With HSE06+SOC, we obtain for electrons in CuTaO₃ in C2/m, monoclinic a Seebeck coefficient α for a doping density of 1e+18/cm³ at 900 K of -780 uV/K, a Seebeck coefficient α for a doping density of 1e+19/cm³ at 900 K of -581 uV/K, a Seebeck coefficient α for a doping density of 1e+20/cm³ at 900 K of -382 uV/K and a Seebeck coefficient α for a doping density of 1e+21/cm³ at 900 K of -176 uV/K.
Calculations on holes in K₅La₄Si₄O₁₆F in I4̄, tetragonal with r2SCAN+SOC (remark: The holes are so heavy that they may hop rather than move in bands, which the calculation assumes) yield a Seebeck coefficient α for a doping density of 1e+18/cm³ at 900 K of 893 uV/K, a Seebeck coefficient α for a doping density of 1e+19/cm³ at 900 K of 694 uV/K, a Seebeck coefficient α for a doping density of 1e+20/cm³ at 900 K of 496 uV/K and a Seebeck coefficient α for a doping density of 1e+21/cm³ at 900 K of 299 uV/K.
With HSE06+SOC, we obtain for holes in C₁₂H₁₀Cl₂HgN₂O₄ in P1̄, triclinic a Seebeck coefficient α for a doping density of 1e+18/cm³ at 900 K of 705 uV/K, a Seebeck coefficient α for a doping density of 1e+19/cm³ at 900 K of 507 uV/K, a Seebeck coefficient α for a doping density of 1e+20/cm³ at 900 K of 308 uV/K and a Seebeck coefficient α for a doping density of 1e+21/cm³ at 900 K of 109 uV/K.
With HSE06+SOC, we obtain for holes in Ba2La3Si3O12F in P63/m (remark: The holes are so heavy that they may hop rather than move in bands, which the calculation assumes) a Seebeck coefficient α for a doping density of 1e+18/cm³ at 900 K of 815 uV/K, a Seebeck coefficient α for a doping density of 1e+19/cm³ at 900 K of 617 uV/K, a Seebeck coefficient α for a doping density of 1e+20/cm³ at 900 K of 419 uV/K and a Seebeck coefficient α for a doping density of 1e+21/cm³ at 900 K of 226 uV/K.
Calculations on holes in Hf₂RuPdSb₂ in I4̄2d, tetragonal with HSE06+SOC yield a Seebeck coefficient α for a doping density of 1e+18/cm³ at 900 K of 674 uV/K, a Seebeck coefficient α for a doping density of 1e+19/cm³ at 900 K of 508 uV/K, a Seebeck coefficient α for a doping density of 1e+20/cm³ at 900 K of 314 uV/K and a Seebeck coefficient α for a doping density of 1e+21/cm³ at 900 K of 146 uV/K.
With r2SCAN+SOC, we obtain for holes in Ba₂ZnHfS₅ in Cmc2₁, orthorhombic (remark: The undoped crystal's own electrons and holes change the coefficient by 10 μV/K or more up to 10¹⁸ per cm³ at 900 K, and the second set's often at heavier doping and lower temperature too. Those values hang on the gap, and on giving electrons and holes the same relaxation time. r2SCAN usually makes a gap too narrow. HSE06 gives these bands a gap of 1.90 eV) a Seebeck coefficient α for a doping density of 1e+18/cm³ at 900 K of 718 uV/K, a Seebeck coefficient α for a doping density of 1e+19/cm³ at 900 K of 532 uV/K, a Seebeck coefficient α for a doping density of 1e+20/cm³ at 900 K of 338 uV/K and a Seebeck coefficient α for a doping density of 1e+21/cm³ at 900 K of 163 uV/K.
Calculations on electrons in BaZnOTe in P6₃mc, hexagonal with HSE06+SOC yield a Seebeck coefficient α for a doping density of 1e+18/cm³ at 900 K of -584 uV/K, a Seebeck coefficient α for a doping density of 1e+19/cm³ at 900 K of -392 uV/K, a Seebeck coefficient α for a doping density of 1e+20/cm³ at 900 K of -230 uV/K and a Seebeck coefficient α for a doping density of 1e+21/cm³ at 900 K of -95 uV/K.
With r2SCAN+SOC, we obtain for holes in CaP3 in P-1 (remark: The undoped crystal's own electrons and holes change the coefficient by 10 μV/K or more up to 10¹⁹ per cm³ at 300 K, up to 10²⁰ at 600 K and up to 10²⁰ at 900 K, and the second set's often at heavier doping and lower temperature too. Those values, of which some even have their sign reversed, hang on the gap, and on giving electrons and holes the same relaxation time. r2SCAN usually makes a gap too narrow. HSE06 gives these bands a gap of 0.33 eV) a Seebeck coefficient α for a doping density of 1e+18/cm³ at 900 K of -3 uV/K, a Seebeck coefficient α for a doping density of 1e+19/cm³ at 900 K of 23 uV/K, a Seebeck coefficient α for a doping density of 1e+20/cm³ at 900 K of 156 uV/K and a Seebeck coefficient α for a doping density of 1e+21/cm³ at 900 K of 80 uV/K.
Calculations on electrons in GeF₂ in Pnma, orthorhombic with r2SCAN+SOC yield a Seebeck coefficient α for a doping density of 1e+18/cm³ at 900 K of -700 uV/K, a Seebeck coefficient α for a doping density of 1e+19/cm³ at 900 K of -501 uV/K, a Seebeck coefficient α for a doping density of 1e+20/cm³ at 900 K of -305 uV/K and a Seebeck coefficient α for a doping density of 1e+21/cm³ at 900 K of -128 uV/K.
Calculations on electrons in β-ZrI₂ with r2SCAN+SOC (remark: The undoped crystal's own electrons and holes change the coefficient by 10 μV/K or more up to 10¹⁸ per cm³ at 300 K, up to 10²⁰ at 600 K and up to 10²⁰ at 900 K, and the second set's often at heavier doping and lower temperature too. Those values hang on the gap, and on giving electrons and holes the same relaxation time. r2SCAN usually makes a gap too narrow. HSE06 gives these bands a gap of 0.65 eV) yield a Seebeck coefficient α for a doping density of 1e+18/cm³ at 900 K of -37 uV/K, a Seebeck coefficient α for a doping density of 1e+19/cm³ at 900 K of -53 uV/K, a Seebeck coefficient α for a doping density of 1e+20/cm³ at 900 K of -176 uV/K and a Seebeck coefficient α for a doping density of 1e+21/cm³ at 900 K of -150 uV/K.
Calculations on electrons in Li₂BaSi in Pmmn, orthorhombic with r2SCAN+SOC (remark: The undoped crystal's own electrons and holes change the coefficient by 10 μV/K or more up to 10²⁰ per cm³ at 300 K, up to 10²⁰ at 600 K and up to 10²⁰ at 900 K, and the second set's often at heavier doping and lower temperature too. Those values, of which some even have their sign reversed, hang on the overlap, and on giving electrons and holes the same relaxation time. r2SCAN can close a real gap. HSE06 gives these bands no gap) yield a Seebeck coefficient α for a doping density of 1e+18/cm³ at 900 K of 9 uV/K, a Seebeck coefficient α for a doping density of 1e+19/cm³ at 900 K of 7 uV/K, a Seebeck coefficient α for a doping density of 1e+20/cm³ at 900 K of -11 uV/K and a Seebeck coefficient α for a doping density of 1e+21/cm³ at 900 K of -73 uV/K.
Calculations on holes in Ba2CaSeO6 in Fm-3m with r2SCAN+SOC yield a Seebeck coefficient α for a doping density of 1e+18/cm³ at 900 K of 864 uV/K, a Seebeck coefficient α for a doping density of 1e+19/cm³ at 900 K of 665 uV/K, a Seebeck coefficient α for a doping density of 1e+20/cm³ at 900 K of 467 uV/K and a Seebeck coefficient α for a doping density of 1e+21/cm³ at 900 K of 268 uV/K.
With r2SCAN+SOC, we obtain for holes in Hf₃N₄ in C2/m, monoclinic (remark: The undoped crystal's own electrons and holes change the coefficient by 10 μV/K or more up to 10¹⁸ per cm³ at 900 K, and the second set's often at heavier doping and lower temperature too. Those values hang on the gap, and on giving electrons and holes the same relaxation time. r2SCAN usually makes a gap too narrow. HSE06 gives these bands a gap of 1.88 eV) a Seebeck coefficient α for a doping density of 1e+18/cm³ at 900 K of 734 uV/K, a Seebeck coefficient α for a doping density of 1e+19/cm³ at 900 K of 547 uV/K, a Seebeck coefficient α for a doping density of 1e+20/cm³ at 900 K of 351 uV/K and a Seebeck coefficient α for a doping density of 1e+21/cm³ at 900 K of 171 uV/K.
Calculations on electrons in Zn₄B₆O₁₂Se in I4̄3m, cubic with HSE06+SOC yield a Seebeck coefficient α for a doping density of 1e+18/cm³ at 900 K of -544 uV/K, a Seebeck coefficient α for a doping density of 1e+19/cm³ at 900 K of -347 uV/K and a Seebeck coefficient α for a doping density of 1e+20/cm³ at 900 K of -164 uV/K.
With r2SCAN+SOC, we obtain for electrons in Ba4Zr3TiO12 in I4mm a Seebeck coefficient α for a doping density of 1e+18/cm³ at 900 K of -741 uV/K, a Seebeck coefficient α for a doping density of 1e+19/cm³ at 900 K of -543 uV/K, a Seebeck coefficient α for a doping density of 1e+20/cm³ at 900 K of -346 uV/K and a Seebeck coefficient α for a doping density of 1e+21/cm³ at 900 K of -162 uV/K.
Calculations on electrons in InAl₃As₄ in P4̄3m, cubic with r2SCAN+SOC yield a Seebeck coefficient α for a doping density of 1e+18/cm³ at 900 K of -657 uV/K, a Seebeck coefficient α for a doping density of 1e+19/cm³ at 900 K of -460 uV/K, a Seebeck coefficient α for a doping density of 1e+20/cm³ at 900 K of -269 uV/K and a Seebeck coefficient α for a doping density of 1e+21/cm³ at 900 K of -117 uV/K.